According to r²SCAN, CaY2Si2S8 in Cc (at 300 K) has a heat-carrier mean free path (median) of 6.3 nm, a median group velocity vg of the heat carriers of 2.3 km/s and a median lifetime of heat-carrying phonons of 2.4 ps. At the r²SCAN level, Ca1 O8 Te1 Zr2 in Cmmm (T/K = 300) shows a heat-carrier mean free path (median) of 41 nm, a median group velocity vg of the heat carriers of 3.8 km/s and a median lifetime of heat-carrying phonons of 8.4 ps. According to r²SCAN, theta-alumina (T/K = 300) has a heat-carrier mean free path (median) of 53 nm, a median group velocity vg of the heat carriers of 5.4 km/s and a median lifetime of heat-carrying phonons of 9.1 ps. At the r²SCAN level, Ti2Ru3As2 in R3m (at 600 K) shows a heat-carrier mean free path (median) of 13 nm, a median group velocity vg of the heat carriers of 2.9 km/s and a median lifetime of heat-carrying phonons of 4.2 ps. According to r²SCAN, ordered Cs0.5Rb1.5MgPb in Pm (T/K = 300) has a heat-carrier mean free path (median) of 8.9 nm, a median group velocity vg of the heat carriers of 1.3 km/s and a median lifetime of heat-carrying phonons of 7.0 ps. According to r²SCAN, CuPtF6 in P-1 (at 300 K) has a heat-carrier mean free path (median) of 14 nm, a median group velocity vg of the heat carriers of 1.9 km/s and a median lifetime of heat-carrying phonons of 6.4 ps. At the r²SCAN level, O6 Sr1 Te1 Zr1 in P-31c (T/K = 600) shows a heat-carrier mean free path (median) of 11 nm, a median group velocity vg of the heat carriers of 2.4 km/s and a median lifetime of heat-carrying phonons of 4.2 ps. At the r²SCAN level, Mg3ZnS4 in P-43m (at 600 K) shows a heat-carrier mean free path (median) of 30 nm, a median group velocity vg of the heat carriers of 3.1 km/s and a median lifetime of heat-carrying phonons of 9.7 ps. At the r²SCAN level, Dy3 Ga1 S6 in Cmc21 (T/K = 300) shows a heat-carrier mean free path (median) of 68 nm, a median group velocity vg of the heat carriers of 2.3 km/s and a median lifetime of heat-carrying phonons of 27 ps. At the r²SCAN+rVV10 level, Ba1 Sr2 Te3 in P-3m1 (T/K = 300) shows a heat-carrier mean free path (median) of 29 nm, a median group velocity vg of the heat carriers of 1.7 km/s and a median lifetime of heat-carrying phonons of 15 ps. According to r²SCAN+rVV10, Cd2P2Se6 in R-3 (at 300 K) has a heat-carrier mean free path (median) of 25 nm, a median group velocity vg of the heat carriers of 1.9 km/s and a median lifetime of heat-carrying phonons of 10 ps. At the r²SCAN level, rhombohedral aluminum fluoride (T/K = 600) shows a heat-carrier mean free path (median) of 4.5 nm, a median group velocity vg of the heat carriers of 3.5 km/s and a median lifetime of heat-carrying phonons of 1.6 ps.